* Sr7Os4O19 (C2/m): r²SCAN heat capacity at 50 K and constant volume 138 J/(mol K), heat capacity at 100 K and constant volume 306 J/(mol K), heat capacity at 200 K and constant volume 501 J/(mol K), heat capacity at 298 K and constant volume 600 J/(mol K), heat capacity at 600 K and constant volume 702 J/(mol K), heat capacity at 1000 K and constant volume 732 J/(mol K)
* Mo2Cs3Cl9 (No. 194): r²SCAN+U+rVV10 entropy of lattice vibrations at 50 K 99 J/(mol K), entropy of lattice vibrations at 100 K 234 J/(mol K), entropy of lattice vibrations at 200 K 427 J/(mol K), entropy of lattice vibrations at 298 K 554 J/(mol K), entropy of lattice vibrations at 600 K 791 J/(mol K), entropy of lattice vibrations at 1000 K 969 J/(mol K)
* TaPdBa2O6 (No. 225): r²SCAN energy above the convex hull 46 meV/atom, E_coh 5.89 eV/atom, N(EF) 0.13 per eV per atom, unrenormalized Sommerfeld coefficient γ0 3.0 mJ/(mol K²), D_calc 7.95 g/cm3, formation enthalpy with spin-orbit coupling -2.574 eV/atom
* AlMgBa6 (No. 139): r²SCAN energy above the convex hull 24 meV/atom, E_coh 2.25 eV/atom, N(EF) 0.58 per eV per atom, unrenormalized Sommerfeld coefficient γ0 10.96 mJ/(mol K²), D_calc 3.44 g/cm3
* Ru5VZr4 (No. 123): r²SCAN energy above the convex hull 53 meV/atom, E_coh 6.48 eV/atom, N(EF) 0.37 per eV per atom, unrenormalized Sommerfeld coefficient γ0 8.6 mJ/(mol K²), D_calc 9.24 g/cm3
* Ga2Mg3Ca (No. 71): r²SCAN energy above the convex hull 17 meV/atom, E_coh 2.43 eV/atom, N(EF) 0.29 per eV per atom, unrenormalized Sommerfeld coefficient γ0 4.14 mJ/(mol K²), D_calc 3.11 g/cm3
* Rh2MgSc (No. 123): r²SCAN energy above the convex hull 1 meV/atom, E_coh 4.99 eV/atom, N(EF) 0.36 per eV per atom, unrenormalized Sommerfeld coefficient γ0 3.40 mJ/(mol K²), D_calc 7.32 g/cm3
* Bi2Cu2Ba (No. 129): r²SCAN+rVV10 energy above the convex hull 92 meV/atom, E_coh 3.52 eV/atom, N(EF) 0.31 per eV per atom, unrenormalized Sommerfeld coefficient γ0 3.70 mJ/(mol K²), D_calc 9.01 g/cm3, formation enthalpy with spin-orbit coupling -0.377 eV/atom